Y3H3I2ClBr3 (Cm), on the lattice of Ac3H3I2ClBr3 by rVV10 → lowest zone-centre optic mode frequency (negative when imaginary) 55.29 cm⁻¹
ZrInSe (P4/nmm) by GGA-PBEsol → lowest zone-centre optic mode frequency (negative when imaginary) 48.18 cm⁻¹
TiZrZn2 (Fm-3m) by SOGGA → lowest zone-centre optic mode frequency (negative when imaginary) 171.3 cm⁻¹
PtCu4 (I4/m) by GGA-PBEsol → lowest zone-centre optic mode frequency (negative when imaginary) 135.8 cm⁻¹
YNi2Si2 (I4/mmm), -1% biaxial strain in the (110) plane by PET-OMAD-S (machine-learned potential) → lowest zone-centre optic mode frequency (negative when imaginary) 126.2 cm⁻¹
In4N2PBi (P3m1) by GGA-PBEsol → lowest zone-centre optic mode frequency (negative when imaginary) 11.83 cm⁻¹
Al3B3As4Sb2 (P3m1), -1.5% biaxial strain in the (0001) plane by SevenNet-l3i5+D3(BJ) (machine-learned potential) → lowest zone-centre optic mode frequency (negative when imaginary) 32.74 cm⁻¹
In3AlAs4 (R3m), +2.4% uniaxial strain along [11-20], other dimensions held by GGA-PBEsol → lowest zone-centre optic mode frequency (negative when imaginary) 36.04 cm⁻¹
AuCu2VSe4 (P-42m) by PET-MAD-S 1.6 (machine-learned potential) → lowest zone-centre optic mode frequency (negative when imaginary) 43.02 cm⁻¹, orientation-averaged phonon thermal conductivity at 300 K 1.180 W m⁻¹ K⁻¹, in-plane (⊥ c) lattice thermal conductivity at 300 K 1.235 W m⁻¹ K⁻¹, κ_L along the c axis at 300 K 1.069 W m⁻¹ K⁻¹, isotopically pure lattice thermal conductivity κ_pure at 300 K, averaged over x, y and z 1.185 W m⁻¹ K⁻¹
SrRu2O6 (P-31m), +2.25% shear strain between [1-100] and [0001] by optB88-vdW (remark: doubtful: the differences between the cells may be largely numerical noise or rounding) → lowest zone-centre optic mode frequency (negative when imaginary) 94.53 cm⁻¹
InGa5P3As3 (P3m1) by PET-OMat-S (machine-learned potential) → lowest zone-centre optic mode frequency (negative when imaginary) 34.59 cm⁻¹
ZrAuAl (P63/mmc), +3% uniaxial strain along [11-20], other dimensions held by HSE → lowest zone-centre optic mode frequency (negative when imaginary) -117.6 cm⁻¹
Au3Ag2 (I4/mmm) by GGA-PBEsol → lowest zone-centre optic mode frequency (negative when imaginary) 48.52 cm⁻¹
CdIn2SiO6 (R3) by GGA-PBEsol → lowest zone-centre optic mode frequency (negative when imaginary) 97.91 cm⁻¹, one-third of the trace of the high-frequency dielectric tensor 4.734, directionally averaged long-wavelength refractive index 2.176, double refraction (n_e − n_o) -0.061
Ga2AlPSb2 (P3m1), -2% biaxial strain in the (10-10) plane by r²SCAN → lowest zone-centre optic mode frequency (negative when imaginary) 44.16 cm⁻¹
AlInGaBAs4 (Pm), at 1.5 GPa by r²SCAN → lowest zone-centre optic mode frequency (negative when imaginary) 58.41 cm⁻¹
Sr2LaBiO6 (R-3) by HSE → lowest zone-centre optic mode frequency (negative when imaginary) 93.11 cm⁻¹
SrAg2PbGe (Imm2) by r²SCAN → lowest zone-centre optic mode frequency (negative when imaginary) 56.16 cm⁻¹
ScGeTe3 (P-31m) by LDA → lowest zone-centre optic mode frequency (negative when imaginary) 56.70 cm⁻¹
Cd3Hg2S4Te (Imm2), at 1 GPa by Stillinger-Weber (force field) → lowest zone-centre optic mode frequency (negative when imaginary) 44.41 cm⁻¹
CaAuLi (Imm2) by HSE → lowest zone-centre optic mode frequency (negative when imaginary) 51.77 cm⁻¹
AuPd5As (P4/mmm) by GGA-PBEsol → lowest zone-centre optic mode frequency (negative when imaginary) 88.85 cm⁻¹, phonon-limited in-plane resistivity ρ_ab at 300 K 7.243 μΩ-cm, ρ_c (phonon-limited, 300 K) 9.596 μΩ-cm, e-ph coupling constant 0.183, conduction-electron mean free path at 300 K 15.51 nm
Ga3Al2BP6 (P3m1) by GFN1-xTB (tight binding) → lowest zone-centre optic mode frequency (negative when imaginary) 49.21 cm⁻¹
Zr2S (P63/mmc), +1.5% uniaxial strain along [0001] by r²SCAN → lowest zone-centre optic mode frequency (negative when imaginary) 83.24 cm⁻¹
Bi2SeO6 (Ccce) by MACE-MPA-0 (machine-learned potential) → lowest zone-centre optic mode frequency (negative when imaginary) 56.30 cm⁻¹
NbRuFeIn (F-43m) by AM05 → lowest zone-centre optic mode frequency (negative when imaginary) 176.2 cm⁻¹
Fr4Na4Te3Se (I4mm), +3% uniaxial strain along [110], other dimensions held by r²SCAN → lowest zone-centre optic mode frequency (negative when imaginary) 26.11 cm⁻¹
Nb2W5 (R-3m) by GGA-PBEsol → lowest zone-centre optic mode frequency (negative when imaginary) 140.3 cm⁻¹
hexagonal MoP, +1.5% biaxial strain in the (11-20) plane by r²SCAN → lowest zone-centre optic mode frequency (negative when imaginary) 380.8 cm⁻¹
Sc3InAl2N6 (P3m1) by GGA-PBEsol → lowest zone-centre optic mode frequency (negative when imaginary) 92.50 cm⁻¹, one-third of the trace of the high-frequency dielectric tensor 9.111, orientation-averaged phonon thermal conductivity at 300 K 8.921 W m⁻¹ K⁻¹, in-plane (⊥ c) lattice thermal conductivity at 300 K 10.01 W m⁻¹ K⁻¹, isotopically pure lattice thermal conductivity κ_pure at 300 K, averaged over x, y and z 8.928 W m⁻¹ K⁻¹, directionally averaged long-wavelength refractive index 3.018
NbRuIrCo (Pmmm), at 1.5 GPa by r²SCAN → lowest zone-centre optic mode frequency (negative when imaginary) 144.7 cm⁻¹
ScNb2Mn3 (P4/mmm) by GGA-PBEsol → lowest zone-centre optic mode frequency (negative when imaginary) 84.48 cm⁻¹